First-principles data

Ni2Pt7 [P-31m], (10-11) surface, ending in NiPt2 over 3 Pt
functional: r²SCAN
magnetic moment within the atomic spheres of the uppermost Ni atoms: 1.25 μB

Sr2YbReO6 [Fm-3m], (111) surface, ending in half a plane of Yb over SrO3
functional: r²SCAN
magnetic moment within the atomic spheres of the uppermost Yb atoms: 0.29 μB
magnetic moment within the atomic spheres of the uppermost Re atoms: 0.51 μB

Ni8Ir [I4/mmm], (110) surface, ending in 3 Ni over Ni2Ir
functional: r²SCAN
magnetic moment within the atomic spheres of the uppermost Ni atoms: 0.87 μB
magnetic moment within the atomic spheres of the uppermost Ir atoms: 0.84 μB

BaGdAuSe3(130) surface [Cmcm, orthorhombic], Au-terminated, with BaSe beneath
functional: r2SCAN+rVV10
magnetic moment within the atomic spheres of the uppermost Gd atoms: 6.98 μB

CaLaBiFeO6(010) surface [Pc, monoclinic], O-terminated, with O and CaO beneath
functional: r²SCAN
magnetic moment within the atomic spheres of the uppermost Fe atoms: 3.59 μB

Rh2CoSb(112) surface [I4/mmm, tetragonal], Rh2CoSb-terminated, with Rh2CoSb beneath
functional: r²SCAN
magnetic moment within the atomic spheres of the uppermost Co atoms: 2.15 μB

FeS6F2(012) surface [P-1, triclinic], S-terminated, with F beneath
functional: r2SCAN+rVV10
magnetic moment within the atomic spheres of the uppermost Fe atoms: 3.19 μB

CrVO4-type VPO4 [Cmcm], (001) surface, ending in half a plane of V over O
functional: r2SCAN+U
magnetic moment within the atomic spheres of the uppermost V atoms: 1.48 μB

La3FeAlS7(10-10) surface [P6_3, hexagonal], terminated by half a plane of Fe, with S beneath
functional: r²SCAN
magnetic moment within the atomic spheres of the uppermost Fe atoms: 3.08 μB

Sr3CuRhO6(11-1) surface [C2/c, monoclinic], Sr-terminated, with Sr and 2 O beneath
functional: r²SCAN
magnetic moment within the atomic spheres of the uppermost Cu atoms: 0.54 μB
magnetic moment within the atomic spheres of the uppermost Rh atoms: 0.47 μB

Pu2Pt2In(110) surface [P4/mbm, tetragonal], terminated by half a plane of In, with Pu beneath
functional: r²SCAN
magnetic moment within the atomic spheres of the uppermost Pu atoms: 5.11 μB

NiPd4Al(010) surface [Cmmm, orthorhombic], terminated by 2 Pd, with NiAl beneath
functional: r²SCAN
magnetic moment within the atomic spheres of the uppermost Ni atoms: 0.97 μB

Mg2NiRh5B2(100) surface [P4/mbm, tetragonal], Rh-terminated, with Mg beneath
functional: r²SCAN
magnetic moment within the atomic spheres of the uppermost Ni atoms: 1.18 μB

Ba5In2Al2IrO13Cl(10-10) surface [P6_3/mmc, hexagonal], Ba4Al2O3Cl-terminated, with 2 O beneath
functional: r²SCAN
magnetic moment within the atomic spheres of the uppermost Ir atoms: 0.82 μB

cubic Laves phase EuRh2(311) surface, terminated by half a plane of Rh, with Eu beneath
functional: r²SCAN
magnetic moment within the atomic spheres of the uppermost Rh atoms: 0.45 μB
magnetic moment within the atomic spheres of the uppermost Eu atoms: 6.79 μB

iron monoaluminide(100) surface [P4/mmm, tetragonal], terminated by half a plane of Fe, with Al beneath
functional: r²SCAN
magnetic moment within the atomic spheres of the uppermost Fe atoms: 2.93 μB